r2SCAN run on Heusler Co2MnGa [Fm-3m], Co 2p core level, reference: CoTe2, in space group 164 finished: binding energy relative to the Fermi level = 777.80 eV, core-level binding energy shift = -0.26 eV, initial-state core-level shift = -0.11 eV, final-state relaxation component of ΔBE = -0.15 eV